{"compound": "rubidium niobium telluride RbNbTe2", "space_group": "P-6m2, no. 187", "method": "DFT (r2SCAN)", "hole Fröhlich polaron binding energy [meV]": 4, "electron polaron binding energy (Fröhlich model) [meV]": 6}
{"compound": "scandium aluminate perovskite", "method": "DFT (r2SCAN)", "hole Fröhlich polaron binding energy [meV]": 282, "electron polaron binding energy (Fröhlich model) [meV]": 439}
{"compound": "CuAu-ordered InGaP2", "space_group": "P-4m2", "method": "DFT (r2SCAN)", "hole Fröhlich polaron binding energy [meV]": 10, "electron polaron binding energy (Fröhlich model) [meV]": 6}